When Pd<sub>5</sub>Ag<sub>4</sub> (space group I4/mmm, No. 139) is calculated with PBEsol+DMFT, the largest lasting moment of a d shell in the paramagnet is 0.054 μB, the largest instantaneous moment of a d shell is 0.627 μB and the mass enhancement of the quasiparticles is 1.080. When Cr<sub>2</sub>Hf<sub>2</sub>C<sub>3</sub> (space group R3m, No. 160) is calculated with PBEsol+DMFT, the largest lasting moment of a d shell in the paramagnet is 0.349 μB, the largest instantaneous moment of a d shell is 1.991 μB and the mass enhancement of the quasiparticles is 1.300. When Mn2Cl2BrI (space group R3m) (-0.5% uniaxial strain along [0001]) is calculated with PBEsol+DMFT, the largest lasting moment of a d shell in the paramagnet is 4.880 μB and the largest instantaneous moment of a d shell is 4.892 μB. When PbMn<sub>2</sub>Cl<sub>6</sub> (space group P-31m, No. 162) (uniaxially strained by -1% along [0001]) is calculated with PBEsol+DMFT, the largest lasting moment of a d shell in the paramagnet is 4.850 μB and the largest instantaneous moment of a d shell is 4.865 μB. When MnAl (manganese aluminum) (space group Pm-3m, No. 221) (biaxially strained by -0.8% in the (110) plane) is calculated with PBEsol+DMFT, the largest lasting moment of a d shell in the paramagnet is 2.419 μB and the largest instantaneous moment of a d shell is 2.869 μB. We ran PBEsol+DMFT on orthorhombic CaVO<sub>3</sub> (space group Pnma, No. 62) (under 8 GPa) and found that its largest lasting moment of a d shell in the paramagnet is 0.415 μB, its largest instantaneous moment of a d shell is 1.571 μB and its mass enhancement of the quasiparticles is 1.667. We ran PBEsol+DMFT on Ir substituting for Fe in FeSn2 (space group I4/mcm) (1 in 8) (remark: not the ground state) and found that its largest lasting moment of a d shell in the paramagnet is 1.743 μB and its largest instantaneous moment of a d shell is 2.268 μB. We ran PBEsol+DMFT on FeCu<sub>2</sub> (space group P2<sub>1</sub>/m, No. 11) (remark: not the ground state) and found that its largest lasting moment of a d shell in the paramagnet is 2.217 μB and its largest instantaneous moment of a d shell is 2.537 μB. We ran PBEsol+DMFT on the Br<sub>Se</sub> defect in W<sub>3</sub>VS<sub>7</sub>Se (space group P3m1, No. 156) (site fraction 1/4) and found that its largest lasting moment of a d shell in the paramagnet is 0.488 μB and its largest instantaneous moment of a d shell is 1.835 μB. When CoCuAl<sub>4</sub>O<sub>8</sub> (space group F-43m, No. 216) is calculated with PBEsol+DMFT, the largest lasting moment of a d shell in the paramagnet is 2.850 μB and the largest instantaneous moment of a d shell is 2.875 μB. When Nb<sub>2</sub>VCr<sub>2</sub>N<sub>5</sub> (space group R3m, No. 160) is calculated with PBEsol+DMFT, the largest lasting moment of a d shell in the paramagnet is 2.507 μB and the largest instantaneous moment of a d shell is 2.821 μB. When NiAsTe (space group Pmn2<sub>1</sub>, No. 31) (using the NiAsSe cell parameters) is calculated with PBEsol+DMFT, the largest lasting moment of a d shell in the paramagnet is 0.062 μB, the largest instantaneous moment of a d shell is 0.995 μB and the mass enhancement of the quasiparticles is 1.124. We ran PBEsol+DMFT on Mn<sub>4</sub>Co<sub>3</sub>Fe (space group P4/mmm, No. 123) and found that its largest lasting moment of a d shell in the paramagnet is 3.096 μB and its largest instantaneous moment of a d shell is 3.362 μB. When Ti2RuPtGa2 (space group P-6m2) is calculated with PBEsol+DMFT, the largest lasting moment of a d shell in the paramagnet is 0.194 μB, the largest instantaneous moment of a d shell is 1.591 μB and the mass enhancement of the quasiparticles is 1.193. When NiCu (space group Amm2, No. 38) is calculated with PBEsol+DMFT, the largest lasting moment of a d shell in the paramagnet is 0.276 μB, the largest instantaneous moment of a d shell is 1.003 μB and the mass enhancement of the quasiparticles is 2.073. When IrNi<sub>2</sub>Pd<sub>3</sub> (space group Amm2, No. 38) is calculated with PBEsol+DMFT, the largest lasting moment of a d shell in the paramagnet is 0.715 μB and the largest instantaneous moment of a d shell is 1.064 μB. When La<sub>2</sub>Ni<sub>3</sub>MnGe<sub>4</sub> (space group P-4m2, No. 115) is calculated with PBEsol+DMFT, the largest lasting moment of a d shell in the paramagnet is 3.205 μB and the largest instantaneous moment of a d shell is 3.439 μB. We ran PBEsol+DMFT on CoCuAl<sub>2</sub> (space group I4/mmm, No. 139) and found that its largest lasting moment of a d shell in the paramagnet is 0.223 μB, its largest instantaneous moment of a d shell is 1.324 μB and its mass enhancement of the quasiparticles is 1.365. When VNbO<sub>4</sub> (space group P-6m2, No. 187) is calculated with PBEsol+DMFT, the largest lasting moment of a d shell in the paramagnet is 0.540 μB and the largest instantaneous moment of a d shell is 1.690 μB. We ran PBEsol+DMFT on CuAl2-type iron digermanide (uniaxially strained by +3% along [100]) and found that its largest lasting moment of a d shell in the paramagnet is 1.018 μB, its largest instantaneous moment of a d shell is 1.943 μB and its mass enhancement of the quasiparticles is 2.841. When BaTi<sub>2</sub>AlO<sub>6</sub> (space group Cm, No. 8) (under uniaxial strain of +2% in the [001] direction, other dimensions fixed) is calculated with PBEsol+DMFT, the largest lasting moment of a d shell in the paramagnet is 0.987 μB and the largest instantaneous moment of a d shell is 1.382 μB. We ran PBEsol+DMFT on SrZrPd2 (space group P4/mmm) and found that its largest lasting moment of a d shell in the paramagnet is 0.020 μB, its largest instantaneous moment of a d shell is 0.693 μB and its mass enhancement of the quasiparticles is 1.005. When Pd<sub>3</sub>Co<sub>2</sub>AgIn<sub>2</sub> (space group R3m, No. 160) is calculated with PBEsol+DMFT, the largest lasting moment of a d shell in the paramagnet is 1.928 μB and the largest instantaneous moment of a d shell is 1.997 μB. When the Ru<sub>Sc</sub> defect in Sc<sub>4</sub>C<sub>3</sub> (space group I-43d, No. 220) (site fraction 1/16) is calculated with PBEsol+DMFT, the largest lasting moment of a d shell in the paramagnet is 0.191 μB and the largest instantaneous moment of a d shell is 1.474 μB. When Mn3Pt (space group P-4m2) (-1.6% uniaxial strain along [100]) is calculated with PBEsol+DMFT, the largest lasting moment of a d shell in the paramagnet is 2.923 μB and the largest instantaneous moment of a d shell is 3.265 μB. We ran PBEsol+DMFT on V2SiGeO4 (space group R-3m) (1 + 1 superlattice) and found that its largest lasting moment of a d shell in the paramagnet is 1.087 μB, its largest instantaneous moment of a d shell is 1.967 μB and its mass enhancement of the quasiparticles is 2.503. We ran PBEsol+DMFT on the (110) surface of Sr2Ni3 (space group Cmce) (4.5 Å film) and found that its largest lasting moment of a d shell in the paramagnet is 0.562 μB, its largest instantaneous moment of a d shell is 1.017 μB and its mass enhancement of the quasiparticles is 2.451. We ran PBEsol+DMFT on SrMnP (space group P4/nmm, No. 129) and found that its largest lasting moment of a d shell in the paramagnet is 1.612 μB, its largest instantaneous moment of a d shell is 2.419 μB and its mass enhancement of the quasiparticles is 3.192. When Fe2Co3 (space group R-3m) is calculated with PBEsol+DMFT, the largest lasting moment of a d shell in the paramagnet is 2.156 μB and the largest instantaneous moment of a d shell is 2.530 μB. We ran PBEsol+DMFT on MoPt<sub>3</sub> (space group Pmmn, No. 59) and found that its largest lasting moment of a d shell in the paramagnet is 0.176 μB, its largest instantaneous moment of a d shell is 1.794 μB and its mass enhancement of the quasiparticles is 1.079. We ran PBEsol+DMFT on the MnFeHfSi<sub>2</sub>(100) surface (space group I-4m2, No. 119) (t<sub>film</sub> = 5.5 Å) and found that its largest lasting moment of a d shell in the paramagnet is 2.450 μB and its largest instantaneous moment of a d shell is 2.898 μB. We ran PBEsol+DMFT on BaNiIn (space group P-6m2) and found that its largest lasting moment of a d shell in the paramagnet is 0.091 μB, its largest instantaneous moment of a d shell is 0.951 μB and its mass enhancement of the quasiparticles is 1.215.